Calculated properties

| Compound | Space group | Theory | Result |
|---|---|---|---|
| O2 Sn1 | Pbcn | HSE06 | volume of the conventional unit cell 285.6 Å³; number of atoms in the cell 24; volume per atom 11.90 Å³ |
| Co1 Hf3 Sb2 Zr3 | P-62m | r²SCAN+rVV10 | cell volume V 185.6 Å³; number of atoms in the cell 9; volume per atom 20.62 Å³ |
| Ga1 Mg7 | P-6m2 | SCAN | cell volume 170.7 Å³; number of atoms in the cell 8 |
| Al2N | P3m1 | r2SCAN | unit cell volume 229.3 Å³; number of atoms in the cell 18 |
| Hf2 Zn1 | I4/mmm | HSEsol | unit cell volume 116.2 Å³; number of atoms in the cell 6; volume per atom 19.37 Å³ |
| Se1 Sr6 Te5 | C2/m | HSE06 | unit cell volume (Z = 2) 873.6 Å³ |
| Ag1 C4 P3 | Ima2 | r²SCAN+D3(BJ) | unit cell volume (32 atoms) 638.8 Å³; volume per atom 19.96 Å³ |
| Cu1 Mg1 | Pm-3m | EAM (force field) | unit cell volume (Z = 1) 34.37 Å³; volume per atom 17.19 Å³ |
| Cl10 Mg1 O6 P4 | P-1 | r²SCAN+rVV10 | volume of the unit cell (Z = 2) 933.2 Å³; volume per atom 22.22 Å³ |
| SnPbF4 | P4/mmm | MS2 | unit cell volume (6 atoms) 98.23 Å³ |
| Ga1 In3 Sn3 | P-1 | r2SCAN | unit cell volume 362.7 Å³; number of formula units Z 2; volume per atom 25.91 Å³ |
| YGeTe | P4/nmm | r²SCAN+rVV10 | unit cell volume (6 atoms) 150.8 Å³; volume per atom 25.14 Å³ |
| luzonite Ga0.75Al0.25As | - | r2SCAN | unit cell volume (8 atoms) 182.3 Å³; volume per atom 22.79 Å³ |
| ordered VSi0.5Ge0.5 | P2_1 | PET-OMAD-S (machine-learned potential) | unit cell volume (8 atoms) 107.5 Å³ |
| F6 Mn1 Tl1 | R-3 | SevenNet-0 (machine-learned potential) | unit cell volume (hexagonal axes) 395.9 Å³; number of formula units Z 3; volume per atom 16.50 Å³ |
| Ga3 Ho1 Ru1 | Pm-3m | r²SCAN+rVV10 | conventional cell volume (Z = 3) 254.2 Å³ |
| K1 Mg2 O4 Sc1 | P2/m | r²SCAN+rVV10 | unit-cell volume (16 atoms) 181.3 Å³ |
| MnP-type IrSi | Pnma | PET-MAD-S 1.6 (machine-learned potential) | unit-cell volume (Z = 4) 115.2 Å³; volume per atom 14.40 Å³ |
| ordered In0.75Ga0.25Se | Pm | PBE+D3(BJ) | cell volume 449.3 Å³; number of atoms in the cell 16; volume per atom 28.08 Å³ |
| Be | P6_3/mmc | PBE | volume of the conventional unit cell (2 atoms) 15.82 Å³ |
| Cd1 K1 Se4 Sn1 Tl1 | I222 | PBEsol+D3 | unit cell volume 427.3 Å³; number of formula units Z 2 |
| Cs2AgSbCl6 double perovskite | Fm-3m | PET-OMat-S (machine-learned potential) | unit cell volume 1274 Å³; number of formula units Z 4 |
| Mg1 Mo1 O4 | P4/nbm | r2SCAN | cell volume (12 atoms) 127.9 Å³ |
| Au3Ag4 | C2/m | PET-OMat-S (machine-learned potential) | unit cell volume 255.5 Å³; number of atoms in the cell 14 |
| Mg1 O3 Rb4 | P2_1/c | r²SCAN+rVV10 | cell volume 697.0 Å³; number of formula units Z 4 |
| As1 Fe1 Mn1 O6 | P-42_1m | r²SCAN+U | cell volume (18 atoms) 172.6 Å³ |
| As2 Be1 Cs4 | R-3m | mBEEF | cell volume V (hexagonal axes) 939.5 Å³; number of atoms in the cell 21 |
| Cd1 Mg2 S4 Zn1 | Cm | HSE06 | volume of the unit cell 362.8 Å³; number of formula units Z 2 |
| Cu1 O6 Sc1 Sn2 | Pmm2 | PBEsol | volume of the conventional unit cell (10 atoms) 121.9 Å³ |
| Pt1 Ru5 | P-62m | HSE06 | unit cell volume (Z = 1) 80.83 Å³; volume per atom 13.47 Å³ |
| In1 Pd4 Sn1 | Cmmm | PBEsol | unit cell volume 195.4 Å³; number of atoms in the cell 12 |
| Cd3 Y1 | Cmcm | r²SCAN+rVV10 | cell volume 366.2 Å³; number of formula units Z 4 |